Calculated properties

formula, symmetry, functional, d(log moment)/d(log volume), K [GPa]
tetragonal TiVBi intermetallic, I4/mmm, r2SCAN+rVV10, 1.42, 46.5
orthorhombic FeCoCuGe2 (iron cobalt copper germanide), Pmma, r²SCAN, 2.24, 130
tetragonal FePdPtCu intermetallic, I-4m2, r²SCAN, 0.17, 201
hexagonal Ti6FeZn2 intermetallic, P-62m, r²SCAN, 8.62, 108
monoclinic Sc4Mg3Bi intermetallic, C2/m, r²SCAN, 0.82, 53.6
tetragonal YV2Ir2 intermetallic, I4/mmm, r²SCAN, 6.66, 172
V12PtAl3, Pmmm, r²SCAN, 10.3, 168
tetragonal Ti5Ge3 (titanium germanide), I4/mcm, r²SCAN, 3.14, 132
BaCu2RhF8, C2/m, r²SCAN, 0.04, 30.8
rhombohedral Sr3Ni2Rh7 intermetallic, R-3m, r²SCAN, 5.13, 127